DFT results

Q: What does DFT-r2SCAN give for rhombohedral AlTa₃(PO₄)₆ in R3 (remark: signs depend on the cell's orientation)?
A: The electro-optical coefficient r33 is 1.23 pm/V, the electro-optical coefficient r11 is 0.84 pm/V, the electro-optical coefficient r13 is -0.63 pm/V, the electro-optical coefficient r22 is -0.53 pm/V, the electro-optical coefficient r51 is -0.24 pm/V and the electro-optical coefficient r41 is -0.14 pm/V.

Q: What does r²SCAN and r²SCAN+rVV10 give for orthorhombic Re₂O₅(SO₄)₂ in Pba2 (remark: signs depend on the cell's orientation)?
A: The electro-optical coefficient r51 is -8.62 pm/V, the electro-optical coefficient r42 is -8.23 pm/V, the electro-optical coefficient r23 is -2.51 pm/V, the electro-optical coefficient r13 is -1.86 pm/V and the electro-optical coefficient r33 is 1.83 pm/V.

Q: What does DFT-r2SCAN give for cubic ordered Mg₀.₇₅Zn₀.₂₅S in P4̄3m (remark: signs depend on the cell's orientation)?
A: The electro-optical coefficient r41 is -0.21 pm/V.

Q: What does DFT-r2SCAN give for CuPt-ordered GaAs₀.₅P₀.₅ in R3m (remark: signs depend on the cell's orientation)?
A: The electro-optical coefficient r33 is -2.02 pm/V, the electro-optical coefficient r22 is 1.43 pm/V, the electro-optical coefficient r13 is 1.03 pm/V and the electro-optical coefficient r51 is 1.02 pm/V.

Task: estimate the r²SCAN and r²SCAN+rVV10 result for cubic CdTe (remark: signs depend on the cell's orientation).
Answer: electro-optical coefficient r41 -5.64 pm/V

Q: What does DFT-r2SCAN give for monoclinic Na₂ZnSiO₄ in Pc (remark: signs depend on the cell's orientation)?
A: The electro-optical coefficient r53 is 0.37 pm/V, the electro-optical coefficient r62 is 0.28 pm/V, the electro-optical coefficient r21 is 0.18 pm/V and the electro-optical coefficient r33 is -0.02 pm/V.

Task: estimate the r²SCAN and r²SCAN+rVV10 result for orthorhombic ordered W₀.₅Mo₀.₅Se₂ in Cmm2 (remark: signs depend on the cell's orientation).
Answer: electro-optical coefficient r23 0.36 pm/V, electro-optical coefficient r13 -0.29 pm/V, electro-optical coefficient r51 -0.29 pm/V, electro-optical coefficient r33 0.26 pm/V and electro-optical coefficient r42 0.11 pm/V

Q: What does DFT-r2SCAN give for tetragonal Zr₂NiRuSb₂ in I4̄2d (remark: signs depend on the cell's orientation)?
A: The electro-optical coefficient r63 is 0.65 pm/V and the electro-optical coefficient r41 is 0.46 pm/V.

Q: What does DFT-r2SCAN give for monoclinic LaY₃O₆ in C2 (remark: signs depend on the cell's orientation)?
A: The electro-optical coefficient r12 is 0.03 pm/V and the electro-optical coefficient r63 is 0.02 pm/V.

Task: estimate the DFT-r2SCAN result for cubic CoAsS in P2₁3 (remark: signs depend on the cell's orientation).
Answer: electro-optical coefficient r41 0.16 pm/V

Q: What does DFT-r2SCAN give for monoclinic SrMg₂Ga₂N₄ in Cm (remark: signs depend on the cell's orientation)?
A: The electro-optical coefficient r11 is -2.28 pm/V, the electro-optical coefficient r31 is -2.21 pm/V, the electro-optical coefficient r53 is -1.87 pm/V, the electro-optical coefficient r62 is 1.82 pm/V, the electro-optical coefficient r33 is 1.13 pm/V and the electro-optical coefficient r21 is 0.71 pm/V.

Q: What does DFT-r2SCAN give for trigonal Sr₃Al₃NbSi₂O₁₄ in P321 (remark: signs depend on the cell's orientation)?
A: The electro-optical coefficient r11 is 0.66 pm/V and the electro-optical coefficient r41 is -0.15 pm/V.